Mo2FeB2 in Immm was studied in r2SCAN + spin-orbit coupling, where its iron orbital moment m_orb for S ∥ a equals 0.062 Bohr magnetons.
LaNbO4 in I41/a was studied in HSE06, where its enthalpy of formation equals -3.3 eV atom⁻¹.